Calculated properties

orthorhombic TiGd2O5 was studied in r2SCAN+U, where its crystallographic density D_x equals 6.59 g/cm^3 and its energy above the convex hull of competing phases equals -25 meV atom⁻¹.

99Ru Mössbauer spectroscopy of Ru2Mg2As [No. 127] was studied in r2SCAN, where its isomer shift at Ru nuclei with respect to a metallic Ru absorber equals -0.39 mm/s, its Ru quadrupole coupling constant equals -0.14 mm/s, its Ru-site V_zz equals -1.77 ×10²¹ V/m² and its electric field gradient asymmetry η at the ruthenium nucleus equals 0.41.